{"formula": "orthorhombic La3Zn", "sg": "No. 71", "xc": "r²SCAN", "ε2^inter(0.5 eV)": 78, "ε2^inter(0.75 eV)": 49, "ε2^inter(1 eV)": 36, "ε2^inter(1.25 eV)": 34, "ε2^inter(1.5 eV)": 37, "ε2^inter(2 eV)": 24}
{"formula": "hexagonal CaZn3Sb3", "sg": "No. 176", "xc": "r2SCAN+rVV10", "ε2^inter(0.5 eV)": 18, "ε2^inter(0.75 eV)": 9.7, "ε2^inter(1 eV)": 8.3, "ε2^inter(1.25 eV)": 7.0, "ε2^inter(1.5 eV)": 7.7, "ε2^inter(2 eV)": 6.0}
{"formula": "orthorhombic Mg14ZrSn", "sg": "No. 38", "xc": "r²SCAN", "ε2^inter(0.5 eV)": 157, "ε2^inter(0.75 eV)": 88, "ε2^inter(1 eV)": 58, "ε2^inter(1.25 eV)": 45, "ε2^inter(1.5 eV)": 33, "ε2^inter(2 eV)": 19}
{"formula": "Mg2ZrRh2", "sg": "Cmmm", "xc": "r²SCAN", "ε2^inter(0.5 eV)": 66, "ε2^inter(0.75 eV)": 39, "ε2^inter(1 eV)": 35, "ε2^inter(1.25 eV)": 34, "ε2^inter(1.5 eV)": 25, "ε2^inter(2 eV)": 14}
{"formula": "tetragonal Sc2Pt2Zn", "sg": "No. 127", "xc": "r²SCAN", "ε2^inter(3 eV)": 12, "ε2^inter(5 eV)": 8.0}
{"formula": "tetragonal Mg5Au3", "sg": "No. 140", "xc": "r²SCAN", "ε2^inter(0.5 eV)": 172, "ε2^inter(0.75 eV)": 96, "ε2^inter(1 eV)": 62, "ε2^inter(1.25 eV)": 40, "ε2^inter(1.5 eV)": 23, "ε2^inter(2 eV)": 12}
{"formula": "tetragonal CaMg2Sn2", "sg": "No. 129", "xc": "r²SCAN", "ε2^inter(0.5 eV)": 15, "ε2^inter(0.75 eV)": 5.3, "ε2^inter(1 eV)": 6.1, "ε2^inter(1.25 eV)": 6.4, "ε2^inter(1.5 eV)": 11, "ε2^inter(2 eV)": 19}
{"formula": "NiPt3Al2", "sg": "Cmmm", "xc": "r²SCAN", "ε2^inter(3 eV)": 12, "ε2^inter(5 eV)": 6.9}
{"formula": "tetragonal RaAgO2", "sg": "No. 123", "xc": "r²SCAN", "ε2^inter(3 eV)": 2.1, "ε2^inter(5 eV)": 1.6}
{"formula": "rhombohedral Sc4Ru2PdSn", "sg": "No. 166", "xc": "r²SCAN", "ε2^inter(0.5 eV)": 77, "ε2^inter(0.75 eV)": 61, "ε2^inter(1 eV)": 42, "ε2^inter(1.25 eV)": 19, "ε2^inter(1.5 eV)": 14, "ε2^inter(2 eV)": 11}
{"formula": "tetragonal LaMg2Sn2", "sg": "No. 123", "xc": "r²SCAN", "ε2^inter(3 eV)": 14, "ε2^inter(5 eV)": 7.0}
{"formula": "orthorhombic CaAg2Ge", "sg": "No. 36", "xc": "r²SCAN", "ε2^inter(3 eV)": 12, "ε2^inter(5 eV)": 4.4}
{"formula": "tetragonal Nb2RhCu", "sg": "No. 123", "xc": "r²SCAN", "ε2^inter(0.5 eV)": 77, "ε2^inter(0.75 eV)": 63, "ε2^inter(1 eV)": 52, "ε2^inter(1.25 eV)": 40, "ε2^inter(1.5 eV)": 38, "ε2^inter(2 eV)": 22}
{"formula": "rhombohedral BaPt2Al", "sg": "No. 166", "xc": "r²SCAN", "ε2^inter(3 eV)": 8.5, "ε2^inter(5 eV)": 4.0}
{"formula": "tetragonal VRh2Zn", "sg": "No. 123", "xc": "r²SCAN", "ε2^inter(3 eV)": 24, "ε2^inter(5 eV)": 8.8}
{"formula": "Ca4Zn3Sn", "sg": "R-3m", "xc": "r²SCAN", "ε2^inter(3 eV)": 7.4, "ε2^inter(5 eV)": 3.8}
{"formula": "Ag8Zn2Sn", "sg": "P2/m", "xc": "r²SCAN", "ε2^inter(0.5 eV)": 97, "ε2^inter(0.75 eV)": 51, "ε2^inter(1 eV)": 34, "ε2^inter(1.25 eV)": 25, "ε2^inter(1.5 eV)": 20, "ε2^inter(2 eV)": 14}
{"formula": "tetragonal Ag4Zn", "sg": "No. 87", "xc": "r²SCAN", "ε2^inter(3 eV)": 3.8, "ε2^inter(5 eV)": 3.8}
{"formula": "orthorhombic LaMgPtAl", "sg": "No. 38", "xc": "r²SCAN", "ε2^inter(0.5 eV)": 57, "ε2^inter(0.75 eV)": 35, "ε2^inter(1 eV)": 28, "ε2^inter(1.25 eV)": 26, "ε2^inter(1.5 eV)": 23, "ε2^inter(2 eV)": 21}
{"formula": "orthorhombic NiCuZn2", "sg": "No. 59", "xc": "r²SCAN", "ε2^inter(0.5 eV)": 36, "ε2^inter(0.75 eV)": 36, "ε2^inter(1 eV)": 15, "ε2^inter(1.25 eV)": 11, "ε2^inter(1.5 eV)": 12, "ε2^inter(2 eV)": 11}
{"formula": "orthorhombic La5N4F", "sg": "No. 71", "xc": "r²SCAN", "ε2^inter(3 eV)": 3.4, "ε2^inter(5 eV)": 6.0}
{"formula": "orthorhombic ZrTi2As", "sg": "No. 63", "xc": "r²SCAN", "ε2^inter(3 eV)": 16, "ε2^inter(5 eV)": 9.0}
{"formula": "tetragonal La8Si5Bi", "sg": "No. 82", "xc": "r²SCAN", "ε2^inter(0.5 eV)": 18, "ε2^inter(0.75 eV)": 23, "ε2^inter(1 eV)": 26, "ε2^inter(1.25 eV)": 22, "ε2^inter(1.5 eV)": 18, "ε2^inter(2 eV)": 14}
{"formula": "tetragonal YRhBC", "sg": "No. 129", "xc": "r²SCAN", "ε2^inter(0.5 eV)": 26, "ε2^inter(0.75 eV)": 24, "ε2^inter(1 eV)": 23, "ε2^inter(1.25 eV)": 21, "ε2^inter(1.5 eV)": 17, "ε2^inter(2 eV)": 12}
{"formula": "cubic TiFeRuIr", "sg": "No. 216", "xc": "r²SCAN", "ε2^inter(0.5 eV)": 37, "ε2^inter(0.75 eV)": 33, "ε2^inter(1 eV)": 31, "ε2^inter(1.25 eV)": 29, "ε2^inter(1.5 eV)": 31, "ε2^inter(2 eV)": 29}
{"formula": "orthorhombic Hf3Co2Rh", "sg": "No. 65", "xc": "r²SCAN", "ε2^inter(0.5 eV)": 41, "ε2^inter(0.75 eV)": 40, "ε2^inter(1 eV)": 26, "ε2^inter(1.25 eV)": 17, "ε2^inter(1.5 eV)": 13, "ε2^inter(2 eV)": 15}
{"formula": "rhombohedral Rh2IrPt", "sg": "No. 166", "xc": "r²SCAN", "ε2^inter(0.5 eV)": 222, "ε2^inter(0.75 eV)": 129, "ε2^inter(1 eV)": 71, "ε2^inter(1.25 eV)": 47, "ε2^inter(1.5 eV)": 39, "ε2^inter(2 eV)": 30}
{"formula": "monoclinic Sc3Ag8", "sg": "No. 12", "xc": "r²SCAN", "ε2^inter(3 eV)": 10, "ε2^inter(5 eV)": 6.1}
{"formula": "orthorhombic La4Pt7", "sg": "No. 21", "xc": "r²SCAN", "ε2^inter(3 eV)": 15, "ε2^inter(5 eV)": 10}
{"formula": "monoclinic Pd3ZnB", "sg": "No. 9", "xc": "r²SCAN", "ε2^inter(3 eV)": 12, "ε2^inter(5 eV)": 6.8}
{"formula": "Ti4C2AsSe", "sg": "P-6m2", "xc": "r²SCAN", "ε2^inter(3 eV)": 12, "ε2^inter(5 eV)": 13}
{"formula": "rhombohedral YPtAuZn", "sg": "No. 160", "xc": "r²SCAN", "ε2^inter(0.5 eV)": 69, "ε2^inter(0.75 eV)": 45, "ε2^inter(1 eV)": 26, "ε2^inter(1.25 eV)": 18, "ε2^inter(1.5 eV)": 15, "ε2^inter(2 eV)": 11}